Simulation summary

crystal & space group & method & result \\
\hline
intermetallic VFeCo2 & P4/mmm, No. 123 & r2SCAN & cell volume (4 atoms) 46.92 Å³; volume per atom 11.73 Å³ \\
RbBiGeS4 & P21/c & AM05 & cell volume 782.9 Å³; number of atoms in the cell 28; volume per atom 27.96 Å³ \\
disodium metasilicate & Cmc2_1, No. 36 & revPBE & cell volume (Z = 4) 331.2 Å³ \\
zirconium cobalt nickel silicide (Zr3CoNi2Si3) & P-62m, No. 189 & HSE06 & cell volume (9 atoms) 131.2 Å³ \\
intermetallic LaNi4Al & Cmmm, No. 65 & r2SCAN & cell volume 175.7 Å³; number of formula units Z 2 \\
Hg3Mg2SeSTe3 & C222_1, No. 20 & PBEsol & cell volume 1240 Å³; number of formula units Z 4 \\
intermetallic Co3Pd & Imm2, No. 44 & MEAM (force field) & cell volume 99.07 Å³; number of atoms in the cell 8 \\
LaYPt2 & Amm2 & PBEsol & cell volume (8 atoms) 183.2 Å³ \\
cobalt tin germanide (Co9Sn4Ge7) & R-3m, No. 166 & r2SCAN & cell volume (hexagonal axes, 60 atoms) 982.2 Å³ \\
NiZr & Pm-3m & PET-MAD-S 1.6 (machine-learned potential) & cell volume (Z = 1) 32.61 Å³; volume per atom 16.30 Å³ \\
intermetallic Ca3YIn4 & Im-3m, No. 229 & r2SCAN & cell volume 443.4 Å³; number of atoms in the cell 16 \\
Hf2SiGe & C2/m, No. 12 & PBEsol & cell volume 141.7 Å³; number of formula units Z 2 \\
Hg3NBr3 & Pm & HSE06 & cell volume (7 atoms) 194.8 Å³ \\
magnesium zinc selenide (MgZnSe2) & P3m1, No. 156 & LDA & cell volume (4 atoms) 93.34 Å³ \\
scandium zinc selenide (Sc6ZnSe2) & P-62m, No. 189 & r2SCAN & cell volume 182.7 Å³; number of formula units Z 1 \\
CdZnBeS2Se & P2_1, No. 4 & r2SCAN & cell volume 242.3 Å³; number of atoms in the cell 12; volume per atom 20.19 Å³ \\
tin(IV) oxide & P6_222, No. 180 & rigid-ion Morse (force field) & cell volume 216.3 Å³; number of atoms in the cell 9 \\
intermetallic ScMgPt2 & Cmmm, No. 65 & r2SCAN & cell volume (Z = 2) 132.8 Å³ \\
Zn2Mg2STe3 & Pmm2, No. 25 & PET-OMat-S (machine-learned potential) & cell volume (8 atoms) 233.2 Å³ \\
SrCa5Ga4P8 & C2 & r2SCAN & cell volume (36 atoms) 821.6 Å³ \\
yttrium aluminum nitride (YAlN2) & Pmc2_1, No. 26 & HSE06 & cell volume 110.2 Å³; number of formula units Z 2 \\
intermetallic NbWRhAl & P4mm, No. 99 & PBEsol & cell volume 61.14 Å³; number of formula units Z 1; volume per atom 15.29 Å³ \\
Fe2AuNi4 & Imm2 & PBEsol & cell volume (Z = 2) 163.4 Å³ \\
intermetallic Mg3TaNb2Pt6 & Cmmm, No. 65 & r2SCAN & cell volume (Z = 2) 379.9 Å³ \\